First-principles data

Calculations on AgMg₂GaO₄ (I4̄2m, No. 121) (+1.12% shear strain between [001] and [100]) with PET-OMAD-S (machine-learned potential) yield a lowest optical phonon frequency at Γ (imaginary shown as negative) of 79.86 cm⁻¹.
With HSE06 hybrid DFT, we obtain for AlGa₃N₂As₂ (P3m1, No. 156) a lowest optical phonon frequency at Γ (imaginary shown as negative) of 53.76 cm⁻¹.
With DFT (PBEsol), we obtain for CaH₄O₂Br₂ (C2/m, No. 12) a lowest optical phonon frequency at Γ (imaginary shown as negative) of 32.10 cm⁻¹, an average ε∞ of 2.530 and a directionally averaged long-wavelength refractive index of 1.591.
Calculations on AgCuGa₂O₄ (P6̄m2, No. 187) (-1.2% biaxial strain in the (0001) plane) with r2SCAN meta-GGA yield a lowest optical phonon frequency at Γ (imaginary shown as negative) of 44.28 cm⁻¹.
Calculations on Nb₅CoSi₂ (P4̄m2, No. 115) with PET-OMat-S (machine-learned potential) yield a lowest optical phonon frequency at Γ (imaginary shown as negative) of 93.64 cm⁻¹.
With DFT-LDA, we obtain for Ti₂Ni (I4/mmm, No. 139) (+1.2% biaxial strain in the (001) plane) a lowest optical phonon frequency at Γ (imaginary shown as negative) of 175.8 cm⁻¹.
With PET-OMAD-S (machine-learned potential), we obtain for Pt5AgZn6 (Cmmm) a lowest optical phonon frequency at Γ (imaginary shown as negative) of 69.07 cm⁻¹.
With DFT (PBEsol), we obtain for PdB₂O₄ (C2/c, No. 15) a lowest optical phonon frequency at Γ (imaginary shown as negative) of 140.3 cm⁻¹.
With r2SCAN meta-GGA, we obtain for Sr₃BN₃ (P4/mmm, No. 123) a lowest optical phonon frequency at Γ (imaginary shown as negative) of 70.91 cm⁻¹, an average lattice thermal conductivity at room temperature of 4.999 W m-1 K-1, a phonon thermal conductivity perpendicular to the c-axis at room temperature of 5.800 W m-1 K-1 and a Tr(κL)/3 at room temperature with zero isotopic mass variance of 5.017 W m-1 K-1.
Calculations on FeNi₃Al₄ (P4/mmm, No. 123) with SevenNet-0 (machine-learned potential) yield a lowest optical phonon frequency at Γ (imaginary shown as negative) of 91.75 cm⁻¹.
Calculations on CuIn (P6₃/mmc, No. 194) with WC yield a lowest optical phonon frequency at Γ (imaginary shown as negative) of 108.6 cm⁻¹.
Calculations on GaSiSb (P3̄m1, No. 164) with DFT-LDA yield a lowest optical phonon frequency at Γ (imaginary shown as negative) of 39.74 cm⁻¹.